* B3N2As (space group I-4m2), at 5 GPa: DFT (PBEsol) lowest optical phonon at the zone centre (negative if imaginary) 254.2 cm⁻¹, mean lattice thermal conductivity at 300 K 136.2 W/(m K), lattice thermal conductivity across the c axis at 300 K 164.4 W/(m K), mean lattice thermal conductivity at 300 K with a single isotope of each element 142.2 W/(m K)